Task: estimate the r2SCAN meta-GGA result for YScWO6 in P-31c.
Answer: Y 4d orbital occupancy per atom 1.0, normalized first moment of the occupied Y 4d projected density of states about the VBM -2.61 eV, Sc 3d orbital occupancy per atom 1.2, normalized first moment of the occupied Sc 3d projected density of states about the VBM -2.44 eV, W 5d orbital occupancy per atom 3.0 and normalized first moment of the occupied W 5d projected density of states about the VBM -4.05 eV

Task: estimate the r2SCAN meta-GGA result for Sb₂O₃(TeO₃)₂ in P2₁/c.
Answer: Sb 5s orbital occupancy per atom 0.6, normalized first moment of the occupied Sb 5s projected density of states about the VBM -8.40 eV, Sb 5p orbital occupancy per atom 1.1, normalized first moment of the occupied Sb 5p projected density of states about the VBM -4.96 eV, Te 5s orbital occupancy per atom 1.4 and normalized first moment of the occupied Te 5s projected density of states about the VBM -7.86 eV

Task: estimate the r2SCAN meta-GGA result for Sr₂Pd₆SiP in R3̄m.
Answer: Pd 4d orbital occupancy per atom 9.4, mean energy of the filled palladium 4d states measured from the Fermi level -3.18 eV, Si 3p orbital occupancy per atom 3.0, mean energy of the filled silicon 3p states measured from the Fermi level -3.57 eV, P 3p orbital occupancy per atom 3.8 and mean energy of the filled phosphorus 3p states measured from the Fermi level -4.50 eV

Task: estimate the r2SCAN meta-GGA result for the Sr-Ag-Sn compound Sr₂AgSn₃ in Fmmm.
Answer: Ag 4d orbital occupancy per atom 9.8, mean energy of the filled silver 4d states measured from the Fermi level -5.30 eV, Sn 5s orbital occupancy per atom 1.5, mean energy of the filled tin 5s states measured from the Fermi level -7.73 eV, Sn 5p orbital occupancy per atom 3.4 and mean energy of the filled tin 5p states measured from the Fermi level -2.44 eV

Q: What does r2SCAN meta-GGA give for Ti₃Nb₃Si₂ (titanium niobium silicide) in R32?
A: The Ti 3d orbital occupancy per atom is 2.9, the mean energy of the filled titanium 3d states measured from the Fermi level is -1.57 eV, the Nb 4d orbital occupancy per atom is 4.5, the mean energy of the filled niobium 4d states measured from the Fermi level is -1.89 eV, the Si 3p orbital occupancy per atom is 3.1 and the mean energy of the filled silicon 3p states measured from the Fermi level is -3.29 eV.

Task: estimate the r2SCAN meta-GGA result for Tl₂HfF₆ (thallium hafnium fluoride) in P3̄m1.
Answer: F 2p orbital occupancy per atom 5.6 and normalized first moment of the occupied F 2p projected density of states about the VBM -2.40 eV

Task: estimate the r2SCAN meta-GGA result for the Au-Ni-Al compound Au₂NiAl in P4mm.
Answer: Au 5d orbital occupancy per atom 9.7, mean energy of the filled gold 5d states measured from the Fermi level -4.90 eV, Ni 3d orbital occupancy per atom 9.0, mean energy of the filled nickel 3d states measured from the Fermi level -1.73 eV, Al 3p orbital occupancy per atom 2.5 and mean energy of the filled aluminum 3p states measured from the Fermi level -4.75 eV

Task: estimate the r2SCAN+rVV10 result for C12H8N6O2S2 in P-1.
Answer: C 2p orbital occupancy per atom 2.6, normalized first moment of the occupied C 2p projected density of states about the VBM -5.71 eV, H 1s orbital occupancy per atom 0.6, normalized first moment of the occupied H 1s projected density of states about the VBM -6.77 eV, O 2p orbital occupancy per atom 4.4 and normalized first moment of the occupied O 2p projected density of states about the VBM -4.61 eV